Calculated properties

crystal	symmetry	method	remark	result
YBiTe2	Cmcm	vdW-DF-cx	-	magnetic moment 0.00 μB/formula unit
CuPtPS2	Cmc21	r²SCAN	-	magnetic moment 0.00 μB/formula unit
LiHoO2 (lithium holmium oxide)	P21/c, monoclinic	r2SCAN+rVV10	4f moments left out	total spin moment 0.00 μB/formula unit
RbGdZnSe3 (rubidium gadolinium zinc selenide)	Cmcm, orthorhombic	r2SCAN+rVV10	-	total spin moment 0.00 μB/formula unit
Mn-Fe-Co-Ni compound MnFe8Co3Ni4	P4mm, tetragonal	HSE06	another spin order may be lower	net moment 35.21 μB/formula unit
ZrTiTe4 (zirconium titanium telluride)	P2/m, monoclinic	r2SCAN+rVV10	-	magnetic moment per formula unit 0.00 μB
Mg4Zn3NiO8 (magnesium zinc nickel oxide)	P3m1, trigonal	HSE06	another spin order may be lower	magnetic moment 2.00 μB per formula unit
Cu2FeBr4 (copper iron bromide)	I-42m, tetragonal	LDA+U	-	total spin moment 0.00 μB per formula unit
Ca2ZnH6 (calcium zinc hydride)	Fm-3m, cubic	LDA	-	magnetic moment 0.00 μB/formula unit
KNaMnH6 (potassium sodium manganese hydride)	I-4m2, tetragonal	r²SCAN	another spin order may be lower	net moment per formula unit 3.00 μB
orthorhombic magnesium germanium nitride	-	r2SCAN+rVV10	-	magnetic moment 0.00 μB per formula unit
lithium orthothiosilicate (Li4SiS4)	Pnma, orthorhombic	r²SCAN	-	magnetic moment 0.00 μB per formula unit
MnGa2F6 (manganese gallium fluoride)	C2/c, monoclinic	r2SCAN+U	-	net magnetic moment per formula unit 0.00 μB
Rb-Pb-Sn compound RbPb2Sn2	I4/mmm, tetragonal	r2SCAN+rVV10	-	total spin moment 0.00 μB per formula unit
Mo-Co-Ni compound Mo2CoNi	I4/mmm, tetragonal	PBEsol	another spin order may be lower	net moment 0.56 μB/formula unit
iron(III) vanadate (FeVO4)	Immm, orthorhombic	vdW-DF-C09	-	net magnetic moment 0.00 μB per formula unit
Ta-Mn compound TaMn2	Fd-3m, cubic	r²SCAN	-	net magnetic moment 0.00 μB/formula unit
IrO2H	Pnnm, orthorhombic	optB86b-vdW	-	net magnetic moment per formula unit 0.00 μB
TlYNbO2 (thallium yttrium niobium oxide)	P-1, triclinic	r²SCAN	-	magnetic moment 0.00 μB/formula unit
KPuCO5	P63/mmc, hexagonal	HISS	other calculations of this phase find no net moment	net moment 3.00 μB/formula unit
TaWCN	P3m1, trigonal	r²SCAN	-	magnetic moment 0.00 μB per formula unit
Hf9V11Si10 (hafnium vanadium silicide)	Pmm2, orthorhombic	r²SCAN	-	total magnetic moment 0.00 μB per formula unit
CeCu2Si (cerium copper silicide)	Cmcm, orthorhombic	r²SCAN	-	magnetic moment 0.00 μB per formula unit
Au5Ga6Al6Si (gold gallium aluminum silicide)	Cm, monoclinic	r²SCAN	-	net moment 0.00 μB per formula unit